Simulation summary

According to r2SCAN + SOC, ZnMnSiO4 [Cmcm] has a magnetocrystalline anisotropy energy per unit volume of 0.058 MJ/m³ and a MCA energy of 0.028 meV per magnetic atom.
According to r2SCAN + SOC, FePt$_2$ [Cmcm, no. 63] has a magnetocrystalline anisotropy energy per unit volume of 1.82 MJ/m³, a MCA energy of 0.49 meV per magnetic atom, an anisotropy field of 4.3 T, a magnetic hardness parameter of 1.42, a theoretical (BH)_max of 226 kJ/m³ and a spin magnetization μ₀M of 1.07 T.
According to r2SCAN + SOC, Ti$_2$VRu [P4/mmm, no. 123] has a magnetocrystalline anisotropy energy per unit volume of 0.17 MJ/m³ and a MCA energy of 0.063 meV per magnetic atom.
According to r2SCAN + SOC, Fr$_2$NaFeF$_6$ [Fm$\bar{3}$m, no. 225] has a magnetocrystalline anisotropy energy per unit volume of -0.023 MJ/m³ and a MCA energy of -0.025 meV per magnetic atom.
According to r2SCAN + SOC, Y$_3$Fe$_6$Co$_2$Ni [R$\bar{3}$m, no. 166] has a magnetocrystalline anisotropy energy per unit volume of 0.58 MJ/m³, a MCA energy of 0.075 meV per magnetic atom, an anisotropy field of 1.3 T, a magnetic hardness parameter of 0.78, a theoretical (BH)_max of 240 kJ/m³ and a spin magnetization μ₀M of 1.10 T.
At the r2SCAN + SOC level, MoMn2Pd9 [P4/mmm] shows a magnetocrystalline anisotropy energy per unit volume of -0.48 MJ/m³ and a MCA energy of -0.27 meV per magnetic atom.